DFT results

r²SCAN gives Hg2Na3 [P4_2/mnm, no. 136] an interband ε2 at 3 eV of 6.0 and an interband ε2 at 5 eV of 2.5. r²SCAN predicts that Ru2ZrGa [P4/mmm] has an interband ε2 at 3 eV of 17 and an interband ε2 at 5 eV of 15. r²SCAN gives Zn5Mn3 [Cmmm, no. 65] an interband ε2 at 3 eV of 15 and an interband ε2 at 5 eV of 7.9. r²SCAN gives Sn2ZnHf6 [P-62m, no. 189] an interband ε2 at 3 eV of 10 and an interband ε2 at 5 eV of 10. r²SCAN predicts that Ca2Rh2AsP [Pmc21] has an interband ε2 at 0.5 eV of 23, an interband ε2 at 0.75 eV of 18, an interband ε2 at 1 eV of 9.5, an interband ε2 at 1.25 eV of 12, an interband ε2 at 1.5 eV of 15 and an interband ε2 at 2 eV of 14. r²SCAN gives Cu2Ni5Hf2 [C2/m, no. 12] an interband ε2 at 0.5 eV of 75, an interband ε2 at 0.75 eV of 51, an interband ε2 at 1 eV of 43, an interband ε2 at 1.25 eV of 42, an interband ε2 at 1.5 eV of 36 and an interband ε2 at 2 eV of 22. r²SCAN predicts that Pd3CaP [P4/nmm, no. 129] has an interband ε2 at 0.5 eV of 29, an interband ε2 at 0.75 eV of 26, an interband ε2 at 1 eV of 29, an interband ε2 at 1.25 eV of 23, an interband ε2 at 1.5 eV of 23 and an interband ε2 at 2 eV of 18. r²SCAN predicts that In2AuEu [Cmcm, no. 63] has an interband ε2 at 3 eV of 14 and an interband ε2 at 5 eV of 4.7.